Simulation summary

Formula; Symmetry; Functional; Result
RaThN₂; R3̄m; r2SCAN; conventional cell volume (hexagonal axes, Z = 3) 248.6 Å³
Ba₂SrTi₃O₉; P4mm; PET-MAD-S 1.6 (machine-learned potential); "conventional cell volume 189.1 Å³; number of atoms in the cell 15; volume per atom 12.61 Å³"
CuCd₂(AsO₄)₂; P1̄; r2SCAN; conventional cell volume (Z = 1) 177.3 Å³
YCd₂AsO₆; R3; PBEsol; conventional cell volume (hexagonal axes, Z = 3) 361.2 Å³